[HSE06] triclinic PbIn2CrF8 (P-1, No. 2): largest unsigned sphere-projected magnetic moment among chromium sites = 3.05 μB
[HSE06] double perovskite LiLa2IrO6: largest unsigned sphere-projected magnetic moment among iridium sites = 0.88 μB, largest unsigned sphere-projected magnetic moment among oxygen sites = 0.18 μB